Computed values

* titanium silver boride TiAgB [#160]: r²SCAN G 72.1 GPa, modulus of elasticity 184 GPa, ν 0.28, calculated density 7.02 g cm⁻³, modulus of hydrostatic compression 137 GPa, universal anisotropy factor A_U 1.4
* Cu₃OPSe₃ [#8], p-type conduction: HSE06 + SOC max. power factor/τ (Seebeck magnitude ≥ 100 μV/K, T = 600 K) 11 ×10¹⁰ W/(m K² s)
* Sr4AmTi5O15 [C2/m]: r2SCAN+U N(E_F) with SOC 0.25 per eV per atom
* Co3AsO8 [C2/m]: r2SCAN+U shifted to the HSE06 gap RI at 589 nm (along c) 2.62, refractive index at 589 nm normal to the bc plane 2.74, refractive index n_b at 589 nm 2.84